Computed values

PBEsol gives GaZn3Mn4Ge4 (#38) a unit-cell volume (Z = 2) of 341.7 Å³ and a volume per atom of 14.24 Å³.
r2SCAN predicts that lithium orthoantimonate (#2) has a unit-cell volume (16 atoms) of 150.1 Å³.
PET-OMat-S (machine-learned potential) predicts that Zr5Tl (Cmmm) has a unit-cell volume of 275.9 Å³ and a number of atoms in the cell of 12.
r2SCAN gives Al2RuTh (#63) a unit-cell volume (Z = 4) of 313.4 Å³ and a volume per atom of 19.59 Å³.
LDA gives PtHfSi (#62) a unit-cell volume (12 atoms) of 185.8 Å³ and a volume per atom of 15.48 Å³.
LDA predicts that Al2GaYN4 (#111) has a unit-cell volume of 96.82 Å³, a number of formula units Z of 1 and a volume per atom of 12.10 Å³.
PBE predicts that Al8GaCo3Nd3 (#221) has a unit-cell volume of 268.6 Å³ and a number of atoms in the cell of 15.
r2SCAN predicts that SrLaPd2 (P21/m) has a unit-cell volume (8 atoms) of 212.6 Å³.
r2SCAN predicts that Rh7Zr (#225) has a unit-cell volume (32 atoms) of 461.1 Å³ and a volume per atom of 14.41 Å³.
SevenNet-l3i5 (machine-learned potential) predicts that AlYGe (#63) has a unit-cell volume of 247.1 Å³, a number of atoms in the cell of 12 and a volume per atom of 20.59 Å³.
PET-OMat-S (machine-learned potential) predicts that Al3Cu2 (#164) has a unit-cell volume of 74.39 Å³ and a number of formula units Z of 1.
r²SCAN+D3(BJ) gives Al3GaAsP2Sb (#8) a unit-cell volume of 364.7 Å³ and a number of formula units Z of 2.
r2SCAN gives V2ScLuO8 (#82) a unit-cell volume of 262.5 Å³ and a number of formula units Z of 2.
PBEsol gives Al11Ga (#38) a unit-cell volume (24 atoms) of 391.6 Å³.
r2SCAN predicts that MgY4 (#139) has a unit-cell volume (10 atoms) of 311.8 Å³.
r2SCAN gives VNi3Li2O8 (#160) a unit-cell volume (hexagonal axes, Z = 3) of 397.3 Å³ and a volume per atom of 9.460 Å³.
PBEsol gives BiLi3O4 (#13) a unit-cell volume of 163.7 Å³, a number of formula units Z of 2 and a volume per atom of 10.23 Å³.
r2SCAN gives AgCu7 (P-6m2) a unit-cell volume of 108.0 Å³ and a number of atoms in the cell of 8.
PET-OMat-S (machine-learned potential) predicts that Al2Ru2Ce2C (#12) has a unit-cell volume (14 atoms) of 265.8 Å³.
r2SCAN gives MnCeGe (#129) a unit-cell volume (6 atoms) of 131.4 Å³.
r2SCAN gives SrCuSF (P4/nmm) a unit-cell volume (8 atoms) of 134.2 Å³.
r²SCAN+rVV10 predicts that ytterbium oxychloride (#59) has a unit-cell volume (6 atoms) of 124.0 Å³.
rev-vdW-DF2 predicts that WSnS4 (P-6m2) has a unit-cell volume of 120.3 Å³, a number of atoms in the cell of 6 and a volume per atom of 20.06 Å³.
vdW-DF gives GaAl2Mo3Sb3 (#42) a unit-cell volume of 666.0 Å³, a number of formula units Z of 4 and a volume per atom of 18.50 Å³.
r2SCAN gives Au3AsS4 (Pmn21) a unit-cell volume of 408.2 Å³, a number of formula units Z of 2 and a volume per atom of 25.52 Å³.
MACE-MPA-0 (machine-learned potential) gives chalcopyrite magnesium silicon nitride a unit-cell volume of 173.1 Å³, a number of formula units Z of 4 and a volume per atom of 10.82 Å³.
PBEsol gives Ge2BiSbS6 (#8) a unit-cell volume of 427.1 Å³ and a number of atoms in the cell of 20.
r2SCAN gives silver thiophosphate (#31) a unit-cell volume (Z = 2) of 340.9 Å³.
PBEsol gives TcTiHf2 (#225) a unit-cell volume (16 atoms) of 285.3 Å³.
PBE+U gives Mn4Bi2O11 (#12) a unit-cell volume of 391.0 Å³ and a number of atoms in the cell of 34.
r2SCAN gives SrBa2Cl6 (#189) a unit-cell volume of 251.2 Å³ and a number of atoms in the cell of 9.
MACE-MPA-0+D3(BJ) (machine-learned potential) predicts that Hf3PtS3Se5 (P3m1) has a unit-cell volume (Z = 1) of 269.7 Å³.